First-principles data

Crystal & Symmetry & Theory & Result \\
\hline
Y6Sc2Al & P42/mnm & r²SCAN & unit-cell volume 530.6 Å³; number of formula units Z 2; volume per atom 29.48 Å³ \\
cubic GaAcO$_{3}$ & Pm-3m & r²SCAN & volume of the conventional unit cell (Z = 1) 61.35 Å³ \\
hexagonal MgAu$_{2}$Ga & P6$_{3}$/mmc & PET-OMat-S (machine-learned potential) & volume of the unit cell 149.3 Å³; number of atoms in the cell 8; volume per atom 18.66 Å³ \\
trigonal Be$_{4}$Zn$_{2}$Se$_{5}$Te & P3m1 & r²SCAN & conventional cell volume 239.8 Å³; number of formula units Z 1 \\
rhombohedral VSb$_{3}$S$_{8}$ & R-3m & rev-vdW-DF2 & unit cell volume (hexagonal axes, Z = 3) 813.3 Å³ \\
hexagonal HfCuGa & P-62m & r²SCAN & volume of the unit cell 142.0 Å³; number of atoms in the cell 9; volume per atom 15.77 Å³ \\
NaAgSc2Te2Se2 & P4/mmm & GGA-PBE & cell volume V (Z = 1) 194.5 Å³ \\
WP & P63/mmc & GGA-PBE & unit cell volume (4 atoms) 58.49 Å³ \\
monoclinic Ba$_{6}$ZnSnON & P2 & r²SCAN & volume of the unit cell (20 atoms) 667.2 Å³ \\
Cs4Na2SbP & P-6m2 & r²SCAN & unit cell volume 337.9 Å³; number of atoms in the cell 8 \\
trigonal GeSi$_{2}$C$_{3}$ & P3m1 & GGA-PBE & volume of the unit cell (6 atoms) 68.43 Å³ \\
InGaSe3 & P63/mmc & r²SCAN & unit cell volume (10 atoms) 249.1 Å³; volume per atom 24.91 Å³ \\